{"formula": "F-43m aluminum phosphide (100) on a F-43m cadmium sulfide (110) substrate", "xc": "r²SCAN+rVV10 with HSE06 band edges", "VBO (film relative to the substrate) [eV]": 0.532, "CBO (film relative to the substrate) [eV]": 0.687}
{"formula": "Fm-3m cesium fluoride (100) on a Pm-3m strontium titanate (100) substrate", "xc": "r²SCAN+rVV10 with HSE06 band edges", "VBO (film relative to the substrate) [eV]": -1.85, "CBO (film relative to the substrate) [eV]": 2.16}